## Pbcn W2C(101) on F-43m AlSb(110)
r2SCAN+rVV10 results
shortest distance across: 2.03 Å
interface dipole: 0.0347 eV

## ZnAlSbTe (R3m)
r2SCAN+rVV10 and r2SCAN results
largest longitudinal e: 0.13 C/m²
largest longitudinal d: 1.6 pC/N
largest shear d: 2.6 pC/N
size of hydrostatic d: 1.1 pC/N
largest longitudinal g: 16.1 mV m/N
largest thickness coupling k2: 0.2 %